Simulation summary

rev-vdW-DF2 run on As₂SiMoO₈ (space group Pm) finished: unit-cell volume (12 atoms) = 175.7 Å³
r²SCAN+SOC run on CdPb₃SeTe₃ (space group Amm2) finished: unit-cell volume = 537.6 Å³, number of formula units Z = 2, volume per atom = 33.60 Å³